DFT results

Task: estimate the PBEsol+U result for ramsdellite TiO₂.
Answer: unit cell volume (12 atoms) 140.6 Å³

Task: estimate the SevenNet-0 (machine-learned potential) result for Ru₂LuLaO₆ in R3, rhombohedral (remark: doubtful: it relaxed to a cell whose proportions differ from the given one's by over 8%).
Answer: unit cell volume (hexagonal axes, 30 atoms) 388.8 Å³